C54 titanium disilicide was studied in r2SCAN+D3(BJ), where its density of states within about 0.2 eV of the Fermi level equals 0.338 states/eV per atom.

Within LDA+SOC, hexagonal PtCd$_5$ (P$\bar{6}$2m) is found to have a density of states within about 0.2 eV of the Fermi level of 0.297 states/eV per atom.